Computed values

| Compound | Symmetry | System | Method | Remark | Result |
|---|---|---|---|---|---|
| pyrochlore indium germanate | - | - | DFT (r2SCAN) | - | energy above hull 0.0 meV/atom; cohesive energy 4.79 eV/atom; density 7.00 g/cm³ |
| Fe₂Al₃Si | Fd-3m, no. 227 | aluminum–silicon anti-site defect pair, charge: 0 | DFT (r2SCAN) | - | energy to exchange two nearby atoms 0.98 eV |
| Mg₂MnO₄ | P4₁22, no. 91 | - | r2SCAN+U and HSE06 | signs depend on the cell's orientation | piezoelectric strain coefficient (d14) -0.2 pC/N |
| WFeNi₂ | I4/mmm, no. 139 | - | DFT (r2SCAN) | - | states at the Fermi level per eV per atom of its element (W 5d) 0.76; states at the Fermi level per eV per atom of its element (Fe 3d) 0.76; states at the Fermi level per eV per atom of its element (Ni 3d) 0.45 |
| Sc₂Zr₃Ru₂ | C2/m, no. 12 | - | DFT (r2SCAN) | - | elastic constant (C44) 47.6 GPa; elastic constant (C55) 35.3 GPa; elastic constant (C66) 49.4 GPa; elastic constant (C15) -8.3 GPa; elastic constant (C25) 3.3 GPa; elastic constant (C35) 4.3 GPa |
| ordered WTe₀.₅S₁.₅ | P-6m2, no. 187 | - | hybrid DFT (HSE06) | - | calculated least direct gap 0.69 eV; calculated band gap with spin-orbit coupling 0.24 eV; calculated least direct gap with spin-orbit coupling 0.44 eV |
| KAuI6 | P-1 | - | r2SCAN+rVV10 shifted to the HSE06 gap | - | calculated onset above band gap 0.36 eV; onset of direct absorption at 10 per μm 1.90 eV; direct absorption at 589 nm 20 per μm; efficiency of an ideal solar cell 0.5 μm thick by direct absorption 21.7 % |
| ScPuCl₆ | C2/m, no. 12 | - | r2SCAN+rVV10 | - | magnetisation 0.27 T |
| zirconium nitride fluoride | F-43m, no. 216 | - | DFT (r2SCAN) | - | bulk modulus 216 GPa |
| In₂VCl₅ | Imm2, no. 44 | - | r2SCAN+U+rVV10 shifted to the HSE06 gap | - | refractive index at long wavelengths 1.97; electronic permittivity 3.88; refractive index at 589 nm 2.05; birefringence at long wavelengths 0.027; birefringence at 589 nm 0.036; onset of direct absorption at 1 per μm 2.43 eV |
| BaPd₂Zn₂ | I4/mmm, no. 139 | - | DFT (r2SCAN) | - | mean Bader basin volume (Ba) 25.3 Å³; mean Bader basin volume (Pd) 22.2 Å³; mean Bader basin volume (Zn) 17.4 Å³ |
| Pd₂AgAu | P4/mmm, no. 123 | - | DFT (r2SCAN) | - | electrons per atom (filled shells, Pd 4d) 9.4; band centre from the Fermi level (filled shells, Pd 4d) -1.98 eV; electrons per atom (filled shells, Ag 4d) 9.8; band centre from the Fermi level (filled shells, Ag 4d) -4.19 eV; electrons per atom (filled shells, Au 5d) 9.7; band centre from the Fermi level (filled shells, Au 5d) -3.92 eV |
| lithium scandate | I4₁/amd, no. 141 | - | a thermal average over PBEsol's bands (fitted to HSE06's) | - | electrons' conductivity mass on HSE06's bands 0.696 mₑ |
| Sn₃WO₆ | C2/c, no. 15 | - | r2SCAN+rVV10 and r2SCAN | - | electron Frohlich coupling 2.92; electron polaron binding 136 meV; mean longitudinal polar phonon 45 meV |
| manganese bismuth telluride | R-3m, no. 166 | - | r2SCANh | - | elastic constant C33 22.2 GPa; elastic constant C44 10.1 GPa; elastic constant C66 22.5 GPa |
| orthorhombic AlInN₂(100) [wurtzite (11-20)]/cubic PbS(110) | - | - | r2SCAN+rVV10 | - | work of separation 1.00 J/m²; shortest distance across 2.32 Å; interface dipole 0.03 eV |